Formula  Space group  Case  Theory  Remark  Result  expt.
MnMoS4  Cmm2  -  r2SCAN+rVV10  -  E_hull 188 meV atom⁻¹; cohesive energy E_c 4.34 eV/atom; density 4.36 g/cc  -
delafossite AgInO2  R-3m  point defect In_i, reservoirs: phases into which the host would decompose  r2SCAN with HSE06 band edges  further charges may be stable  defect formation energy at the valence band maximum (q = +3) 2.33 eV; defect formation energy at the valence band maximum (q = +2) 2.27 eV; defect formation energy at the valence band maximum (q = +1) 2.77 eV; defect formation energy at the valence band maximum (q = 0) 4.33 eV  -
CuCdBeAlTe4  I-4  (102) surface plane  r2SCAN+rVV10  -  surface energy 0.51 J/m2  -
PtSi  Cmcm  -  r2SCAN-L  -  calculated VBM–CBM gap 0.00 eV  PtSi (phase not stated): band gap = 0 eV (metallic, no gap)